formula; symmetry; case; functional; remark; highest-frequency Γ mode without LO–TO splitting [1/cm]
Ga3AgSr2; Pmm2; -; PBEsol; without LO-TO splitting; 208
ZrZnF6; R-3; -; r2SCAN; without LO-TO splitting; 640
GaLuCs2O4; P1; -; r2SCANh; without LO-TO splitting; 831
Al3PdZr2; R-3m; -; EAM (force field); "doubtful: it relaxed to a cell whose proportions differ from the given one's by over 8%; without LO-TO splitting"; 388
AuTiZr; I4mm; -; EAM (force field); "doubtful: it relaxed to a cell whose proportions differ from the given one's by over 8%; without LO-TO splitting"; 208
GeO; Imm2; -; r2SCAN+rVV10; without LO-TO splitting; 643
In2Ca3O6; I4/mmm; -; PBEsol; without LO-TO splitting; 679
Pd5TlAs; P4/mmm; -; r2SCAN; without LO-TO splitting; 227
Cu8PtNi; P4/m; -; EAM (force field); without LO-TO splitting; 287
CoCa6N5; P63/mcm; -; r2SCAN; without LO-TO splitting; 701
Ga3AgAs2S2; P-4m2; keeping the AgGa3As2Se2 lattice; BLYP; without LO-TO splitting; 273
Nb2Se3Te; P-6m2; -; HSE06+D3(BJ); without LO-TO splitting; 322
Al2NP; P3m1; +1.6% biaxial strain parallel to (11-20); PET-OMat-S (machine-learned potential); without LO-TO splitting; 611
BiTeS; C2/m; -; LDA; without LO-TO splitting; 192
MoCs2OCl5; I4mm; -; MACE-MPA-0 (machine-learned potential); without LO-TO splitting; 885
ZnIn4P4S; R3m; -; PET-OMAD-S (machine-learned potential); without LO-TO splitting; 352